1. La2O12S3 (C2/c, No. 15), (100) slab, terminated by half a plane of O, with S beneath, from the bulk band edges: DFT (r2SCAN) VBM depth below vacuum 9.4 eV
2. Ga5PdSc (P4/mmm, No. 123): hybrid DFT (HSE06) softest optical mode frequency at q = 0 (negative if unstable) 91.57 cm-1
3. Be2F8K2Sr (R-3m, No. 166): optPBE-vdW calculated electronic band gap 7.4 eV
4. CrO9P3 (P-6c2, No. 188): hybrid DFT (HSE06) calculated electronic band gap 5.5 eV
5. BaYNiS3 (Cmcm): DFT (r2SCAN) principal EFG component V_zz at the Ba site -3.49 ×10²¹ V/m², Ba-site field-gradient asymmetry parameter 0.51, Ba NQCC (absolute value) 19.9 MHz, frequency of the uppermost Ba NQR line 10.4 MHz, principal EFG component V_zz at the Y site 2.16 ×10²¹ V/m², Y-site field-gradient asymmetry parameter 0.57
6. GaSr4Zn3 (Pmm2, No. 25): DFT (r2SCAN) G 13 GPa, tensile modulus 34 GPa
7. ordered chalcopyrite P2SnZn: DFT (r2SCAN) wavenumber shift per unit pressure of the highest-lying mode 6.1 cm-1/GPa, Grueneisen coefficient of the highest-lying vibrational mode 1.27, smallest Gruneisen parameter of phonon modes at 50 cm-1 and above -0.9, B_0 74 GPa [measured: bulk modulus = 69.4 GPa (chalcopyrite, 298 K)]
8. CdGeSr (Pnma, No. 62), negative charge carriers (e⁻): r²SCAN + SOC (remark: The undoped crystal's own electrons and holes change the coefficient by 10 μV/K or more up to 10²⁰ per cm³ at 300 K, up to 10²⁰ at 600 K and up to 10²¹ at 900 K, and the second set's often at heavier doping and lower temperature too. Those values hang on the overlap, and on giving electrons and holes the same relaxation time. r2SCAN can close a real gap. HSE06 gives these bands no gap) Seebeck coefficient at 600 K and a carrier concentration of 1e+18 cm⁻³ -31 μV K⁻¹, Seebeck coefficient at 600 K and a carrier concentration of 1e+19 cm⁻³ -33 μV K⁻¹, Seebeck coefficient at 600 K and a carrier concentration of 1e+20 cm⁻³ -48 μV K⁻¹, Seebeck coefficient at 600 K and a carrier concentration of 1e+21 cm⁻³ -71 μV K⁻¹